crystal	case	functional	binding energy of the complex for Mg_Hf⁻² + Nb_Hf⁺¹ ⇌ (Mg_Hf-Nb_Hf)⁻¹ (isolated defects minus complex) [eV]	binding energy of the complex for Mg_Hf⁻² + Nb_Hf⁰ ⇌ (Mg_Hf-Nb_Hf)⁻² (isolated defects minus complex) [eV]	binding energy of the complex for Mg_Hf⁻² + Nb_Hf⁻¹ ⇌ (Mg_Hf-Nb_Hf)⁻³ (isolated defects minus complex) [eV]
m-HfO2	Mg_Hf-Nb_Hf	HSE06	0.65	0.12	-0.39